{"formula": "InP (indium phosphide)", "case": "substitutional cadmium impurity at the indium site (CdIn), defect formation energy minimized over growth conditions", "xc": "r2SCAN+rVV10 with HSE06 band edges", "formation energy with Fermi level in mid gap [eV]": 0.43}
{"formula": "hexagonal CuTb3GeSe7", "sg": "P63", "measured": "density 6.985 g/cm³ (hexagonal, calculated from X-ray cell)", "xc": "r2SCAN meta-GGA", "remark": "4f levels left out", "energy above hull [meV/atom]": 0.0, "density [g/cm³]": 6.87}
{"formula": "Sr3ScP3", "sg": "Pnma", "xc": "r2SCAN+rVV10", "vibrational free energy (50 K) [meV/atom]": 32, "vibrational free energy (100 K) [meV/atom]": 28, "vibrational free energy (200 K) [meV/atom]": 9, "vibrational free energy (298 K) [meV/atom]": -20, "vibrational free energy (600 K) [meV/atom]": -153, "vibrational free energy (1000 K) [meV/atom]": -388}
{"formula": "tetragonal InZnAu6", "sg": "P4/mmm", "xc": "r2SCAN meta-GGA", "elastic constant (C11) [GPa]": 143, "elastic constant (C12) [GPa]": 137, "elastic constant (C13) [GPa]": 129, "elastic constant (C33) [GPa]": 141, "elastic constant (C44) [GPa]": 16.9, "elastic constant (C66) [GPa]": 22.7}
{"formula": "monoclinic PdTe5", "sg": "P2/m", "xc": "r2SCAN+rVV10", "reflectance (450 nm) [%]": 73, "reflectance (550 nm) [%]": 74, "reflectance (633 nm) [%]": 77, "reflectance (650 nm) [%]": 77}
{"formula": "tetragonal YCuCl4", "sg": "I-4", "xc": "DSH", "theoretical band gap [eV]": 6.88}
{"formula": "tetragonal SnGaIr", "sg": "I4/mmm", "xc": "r2SCAN meta-GGA", "electrons per atom (filled shells, Ir 5d)": 8.1, "band centre from the Fermi level (filled shells, Ir 5d) [eV]": -3.21, "electrons per atom (filled shells, Ga 4s)": 1.2, "band centre from the Fermi level (filled shells, Ga 4s) [eV]": -7.11, "electrons per atom (filled shells, Ga 4p)": 2.0, "band centre from the Fermi level (filled shells, Ga 4p) [eV]": -4.17}
{"formula": "hexagonal InCuZr", "sg": "P63mc", "xc": "r2SCAN meta-GGA", "field gradient Vzz (Zr) [×10²¹ V/m²]": -8.17, "field gradient's asymmetry (Zr)": 0.00, "quadrupole coupling size (Zr) [MHz]": 34.8, "highest NQR line (Zr) [MHz]": 10.4, "field gradient Vzz (Cu) [×10²¹ V/m²]": 0.16, "field gradient's asymmetry (Cu)": 0.00}
{"formula": "In3GaN4", "sg": "Cm", "case": "Mg on Ga's site, in equilibrium with the phases into which the crystal would decompose", "xc": "r2SCAN with HSE06 band edges", "formation energy with Fermi level at valence band top (charge 0) [eV]": 1.29, "formation energy with Fermi level at valence band top (charge -1) [eV]": 1.35}
{"formula": "Y6C2SeS3", "sg": "C2/m", "xc": "r2SCAN meta-GGA", "nearest neighbours (Y–C) [Å]": 2.46, "nearest neighbours (Y–S) [Å]": 2.68, "nearest neighbours (Y–Se) [Å]": 2.81}
{"formula": "BF3", "sg": "P-1", "xc": "BSE on r2SCAN", "linear dichroism of the B K edge [Mb]": 35.60}
{"formula": "NiGe3S4", "sg": "Pmmm", "case": "on the lattice of SnGe3S4", "xc": "PBEsol+DMFT", "largest lasting moment of a d shell in the paramagnet [μB]": 0.900, "largest instantaneous moment of a d shell [μB]": 1.205}
{"formula": "monoclinic UY2Ca3As6", "sg": "C2/m", "xc": "r2SCAN+rVV10", "theoretical least direct gap with spin-orbit coupling [eV]": 0.62}
{"formula": "rhombohedral Sc6TeO12", "sg": "R-3", "case": "tellurium vacancy (VTe)", "xc": "r2SCAN with HSE06 band edges", "remark": "further charges may be stable", "transition level above valence band (-2/-5) [eV]": 2.72, "transition level below conduction band (-2/-5) [eV]": 2.68, "transition level above valence band (-5/-6) [eV]": 2.89, "transition level below conduction band (-5/-6) [eV]": 2.51}
{"formula": "orthorhombic Al5Ag7Ca", "sg": "Imm2", "xc": "r2SCAN meta-GGA", "reflectance (450 nm) [%]": 67, "reflectance (550 nm) [%]": 67, "reflectance (633 nm) [%]": 67, "reflectance (650 nm) [%]": 67}
{"formula": "orthorhombic TaY3S7", "sg": "Cmcm", "xc": "MACE-MPA-0 (machine-learned potential)", "bulk modulus [GPa]": 77}